DFT results

Formula, Space group, Theory, Result
Rb4Fe2O5, C2/c, r²SCAN+U, average Rb vibrational frequency ωav 85 1/cm; average Fe vibrational frequency ωav 267 1/cm; average O vibrational frequency ωav 346 1/cm
Rb3BiO3, P213, r2SCAN meta-GGA, average Rb vibrational frequency ωav 84 1/cm; average Bi vibrational frequency ωav 106 1/cm; average O vibrational frequency ωav 312 1/cm
Cr3Si-type Nb3Rh, -, r2SCAN meta-GGA, average Nb vibrational frequency ωav 172 1/cm; average Rh vibrational frequency ωav 143 1/cm
NaCd2Zn2P3, R-3m, r2SCAN meta-GGA, average Na vibrational frequency ωav 144 1/cm; average Cd vibrational frequency ωav 91 1/cm; average Zn vibrational frequency ωav 139 1/cm; average P vibrational frequency ωav 250 1/cm
Sr7Y6SF30, R-3, r2SCAN meta-GGA, average Sr vibrational frequency ωav 135 1/cm; average Y vibrational frequency ωav 197 1/cm; average S vibrational frequency ωav 245 1/cm; average F vibrational frequency ωav 276 1/cm
delafossite LuAgO2, -, r2SCAN meta-GGA, average Ag vibrational frequency ωav 103 1/cm; average Lu vibrational frequency ωav 131 1/cm; average O vibrational frequency ωav 429 1/cm
SrMn2Sb2, P-3m1, r²SCAN+rVV10, average Sr vibrational frequency ωav 108 1/cm; average Mn vibrational frequency ωav 151 1/cm; average Sb vibrational frequency ωav 113 1/cm
Cs2Li3I5, C2/m, r²SCAN+rVV10, average Cs vibrational frequency ωav 53 1/cm; average Li vibrational frequency ωav 238 1/cm; average I vibrational frequency ωav 58 1/cm
La2Si2O7, P1, r2SCAN meta-GGA, average La vibrational frequency ωav 136 1/cm; average Si vibrational frequency ωav 579 1/cm; average O vibrational frequency ωav 467 1/cm
Sc2Si3, Fdd2, r2SCAN meta-GGA, average Sc vibrational frequency ωav 217 1/cm; average Si vibrational frequency ωav 261 1/cm
CuH, P63mc, r2SCAN meta-GGA, average Cu vibrational frequency ωav 104 1/cm; average H vibrational frequency ωav 1098 1/cm
ScAg2, I4/mmm, r2SCAN meta-GGA, average Sc vibrational frequency ωav 198 1/cm; average Ag vibrational frequency ωav 104 1/cm
Sc9Al3N2, P-3m1, r2SCAN meta-GGA, average Sc vibrational frequency ωav 201 1/cm; average Al vibrational frequency ωav 229 1/cm; average N vibrational frequency ωav 449 1/cm
Ag2MgSiTe4, I-42m, r²SCAN+rVV10, average Ag vibrational frequency ωav 81 1/cm; average Mg vibrational frequency ωav 209 1/cm; average Si vibrational frequency ωav 311 1/cm; average Te vibrational frequency ωav 106 1/cm
Y2NiCoO6, P21/c, r²SCAN+U, average Y vibrational frequency ωav 182 1/cm; average Ni vibrational frequency ωav 247 1/cm; average Co vibrational frequency ωav 340 1/cm; average O vibrational frequency ωav 427 1/cm
monoclinic SiP2O7, P21/c, r2SCAN meta-GGA, average Si vibrational frequency ωav 503 1/cm; average P vibrational frequency ωav 674 1/cm; average O vibrational frequency ωav 578 1/cm
YAG (Y3Al5O12), Ia-3d, r2SCAN meta-GGA, average Y vibrational frequency ωav 197 1/cm; average Al vibrational frequency ωav 454 1/cm; average O vibrational frequency ωav 485 1/cm
TlSbF4, P21/c, r2SCAN meta-GGA, average Tl vibrational frequency ωav 42 1/cm; average Sb vibrational frequency ωav 155 1/cm; average F vibrational frequency ωav 242 1/cm
ZrFeRhAl, F-43m, r2SCAN meta-GGA, mean vibrational frequency 214 1/cm; first-moment Debye temperature 410 K; widest phononic band gap 34 1/cm; phonon zero-point energy EZP 39.8 meV atom⁻¹; specific heat cv at 298 K 0.328 J g⁻¹ K⁻¹
Na3TlBr6, P21/c, r²SCAN+rVV10, average Na vibrational frequency ωav 128 1/cm; average Tl vibrational frequency ωav 83 1/cm; average Br vibrational frequency ωav 90 1/cm
Li4(OH)3Br, P21/m, r2SCAN meta-GGA, average Li vibrational frequency ωav 417 1/cm; average O vibrational frequency ωav 371 1/cm; average H vibrational frequency ωav 1623 1/cm; average Br vibrational frequency ωav 81 1/cm
MgMnGe, P4/nmm, r2SCAN meta-GGA, average Mg vibrational frequency ωav 197 1/cm; average Mn vibrational frequency ωav 185 1/cm; average Ge vibrational frequency ωav 157 1/cm
PtSi3As2, P1, r2SCAN meta-GGA, average Pt vibrational frequency ωav 133 1/cm; average Si vibrational frequency ωav 337 1/cm; average As vibrational frequency ωav 199 1/cm
Cs4HF3, Pm-3m, r²SCAN+rVV10, average Cs vibrational frequency ωav 58 1/cm; average H vibrational frequency ωav 655 1/cm; average F vibrational frequency ωav 151 1/cm
MnPt4, I4/m, r2SCAN meta-GGA, average Mn vibrational frequency ωav 182 1/cm; average Pt vibrational frequency ωav 113 1/cm
GdPt2Si2, P4/nmm, r2SCAN meta-GGA, average Gd vibrational frequency ωav 100 1/cm; average Pt vibrational frequency ωav 103 1/cm; average Si vibrational frequency ωav 306 1/cm
AlOCl, Pca21, r²SCAN+rVV10, average Al vibrational frequency ωav 443 1/cm; average O vibrational frequency ωav 524 1/cm; average Cl vibrational frequency ωav 172 1/cm
Cu2(OH)3Cl, Pnma, r2SCAN meta-GGA, average Cu vibrational frequency ωav 193 1/cm; average O vibrational frequency ωav 453 1/cm; average H vibrational frequency ωav 1652 1/cm; average Cl vibrational frequency ωav 146 1/cm
BaAg2GeS4, I222, r2SCAN meta-GGA, average Ag vibrational frequency ωav 71 1/cm; average Ba vibrational frequency ωav 78 1/cm; average Ge vibrational frequency ωav 209 1/cm; average S vibrational frequency ωav 232 1/cm
Zn2Sn2Sb3P, C2, r²SCAN+rVV10, average Zn vibrational frequency ωav 143 1/cm; average Sn vibrational frequency ωav 129 1/cm; average Sb vibrational frequency ωav 124 1/cm; average P vibrational frequency ωav 281 1/cm
Gd3CuGeS7, P63, r2SCAN meta-GGA, average Gd vibrational frequency ωav 100 1/cm; average Cu vibrational frequency ωav 146 1/cm; average Ge vibrational frequency ωav 216 1/cm; average S vibrational frequency ωav 249 1/cm
Mg14CoFeO16, P4/mmm, r²SCAN+U, average Mg vibrational frequency ωav 346 1/cm; average Co vibrational frequency ωav 225 1/cm; average Fe vibrational frequency ωav 227 1/cm; average O vibrational frequency ωav 440 1/cm